We ran PBEsol+DMFT on Cr2Mn4Al3 [P-3m1] and found that its coefficient of the T-linear term in the electronic heat capacity is 16.767 mJ/(mol K²).

When Sb5Zr3 [P-4n2] is calculated with DFT-r2SCAN, the E above hull is 28 meV per atom, the cohesive energy E_c is 4.38 eV per atom, the DOS at the Fermi level is 0.39 per eV per atom, the unrenormalized Sommerfeld coefficient γ_0 is 7.44 mJ/(mol K²), the density is 7.59 g/cm3 and the energy of formation including the spin-orbit interaction is -0.654 eV per atom.

We ran a learned potential, harmonic, on a structure that the potential relaxed and DFT didn't on tantalum phosphide (TaP) [P-6m2] and found that its MLIP ratio of the top to the bottom of the first phonon gap (1 if gapless) is 1.59, its MLIP zero-point energy E_ZPE is 48.3 meV per atom and its MLIP vibrational entropy S_vib at 298 K is 48.6 J/(mol K).

We ran r2SCAN+rVV10 on amorphous Si79N16H5 (at.%, 2.418 g/cm3) (remark: a learned potential made the glass) and found that its vibrational entropy at room temperature is 2.07 k_B per atom and its zero-point energy per atom is 78.9 meV per atom.

We ran PBEsol+DMFT on ordered Ta0.5Nb0.5Mo [Pmmm] (-1% biaxial strain in the (010) plane) and found that its coefficient of the T-linear term in the electronic heat capacity is 3.044 mJ/(mol K²).

When Co2P2Zr [P-3m1] (at 4.5 GPa) is calculated with PBEsol+DMFT, the coefficient of the T-linear term in the electronic heat capacity is 13.325 mJ/(mol K²).

We ran r2SCAN+rVV10 on amorphous 40.8Nb2O5·49.3SiO2·9.9TiO2 (remark: a learned potential made the glass) and found that its vibrational entropy at room temperature is 2.13 k_B per atom and its zero-point energy per atom is 82.7 meV per atom.

We ran DFT-r2SCAN on B6V5 [Cmmm] and found that its E above hull is 4 meV per atom, its cohesive energy E_c is 6.39 eV per atom, its DOS at the Fermi level is 0.34 per eV per atom, its unrenormalized Sommerfeld coefficient γ_0 is 8.9 mJ/(mol K²) and its density is 5.59 g/cm3.